First-principles data

[DFT (r2SCAN)] MgPdTe (F-43m): unit cell volume (12 atoms) = 257.4 Å³
[DFT (LDA)] As2HfMg (C2/m): conventional cell volume = 157.8 Å³, number of atoms in the cell = 8
[DFT-PBEsol] SrLaPd2 (P4/mmm): cell volume V = 97.53 Å³, number of atoms in the cell = 4
[DFT-PBEsol] zinc-blende beryllium oxide: conventional cell volume = 55.02 Å³, number of atoms in the cell = 8, volume per atom = 6.877 Å³
[DFT-PBEsol] Al3RhSc3Si2 (P-62m): unit cell volume (9 atoms) = 150.1 Å³, volume per atom = 16.68 Å³
[MACE-MPA-0 (machine-learned potential)] Al8CaCo2Zn (Cmmm): conventional cell volume = 416.6 Å³, number of atoms in the cell = 24
[PET-OMat-S (machine-learned potential)] B2ScV (P21/m): conventional cell volume (Z = 2) = 87.68 Å³
[HSE06+D3] Li2Al2Te3Se (C2): volume of the unit cell = 421.3 Å³, number of formula units Z = 2
[DFT (r2SCAN)] AgAl5Ti2 (P2): unit cell volume = 130.0 Å³, number of atoms in the cell = 8, volume per atom = 16.25 Å³
[r2SCAN+rVV10] RuICl2 (Cmcm): conventional cell volume = 417.9 Å³, number of formula units Z = 4
[DFT (r2SCAN)] AgAuIn2Pd2Zr2 (P-4m2): unit-cell volume (Z = 1) = 148.4 Å³
[MACE-MPA-0+D3(BJ) (machine-learned potential)] BaHfAs2O8 (P-3m1): unit-cell volume (Z = 1) = 197.8 Å³